Calculated properties

[PBEsol] Sn4P3 (space group #166): unit cell volume (hexagonal axes) = 475.0 Å³, number of atoms in the cell = 21, volume per atom = 22.62 Å³
[PBE+D3(BJ)] MgGeO3 (space group P4mm): unit cell volume (5 atoms) = 57.09 Å³
[r2SCAN+rVV10] PtTe5 (space group #12): unit cell volume = 345.5 Å³, number of formula units Z = 2, volume per atom = 28.79 Å³
[PBEsol] YSc3Pt4Sb4 (space group #215): unit cell volume = 258.4 Å³, number of atoms in the cell = 12
[TPSS] zinc-blende CdS (space group #216): unit cell volume (Z = 4) = 209.4 Å³
[GFN1-xTB (tight binding)] SnSi3 (space group #115): unit cell volume (8 atoms) = 194.5 Å³, volume per atom = 24.31 Å³
[r2SCAN] Ca4Mg13Al12 (space group I-43m): conventional cell volume (Z = 2) = 1221 Å³
[PBE+U] Ba3NiSb2O9 (space group #186): unit cell volume (30 atoms) = 433.5 Å³, volume per atom = 14.45 Å³
[r2SCAN+rVV10] C8H20Br4N2Pb (space group #14): conventional cell volume = 793.8 Å³, number of formula units Z = 2
[PBEsol] CdZn3S3Se (space group Cm): unit cell volume = 341.6 Å³, number of formula units Z = 2
[AM05] BaZrN2 (space group #166): volume of the conventional unit cell (hexagonal axes, Z = 3) = 185.9 Å³
[r2SCAN+U] Rb3Ni2PaO6 (space group C2/m): volume of the unit cell (24 atoms) = 356.9 Å³
[r2SCAN] Sr2MgMn2P2O2 (space group #119): volume of the unit cell (18 atoms) = 311.9 Å³
[r2SCAN] Ca2Pd3Si (space group #166): cell volume (hexagonal axes) = 327.2 Å³, number of atoms in the cell = 18
[PET-OMat-S (machine-learned potential)] Cu2Co2Al7 (space group #12): unit cell volume (Z = 2) = 301.6 Å³
[r2SCAN] Mo3As (space group #223): unit cell volume = 120.2 Å³, number of atoms in the cell = 8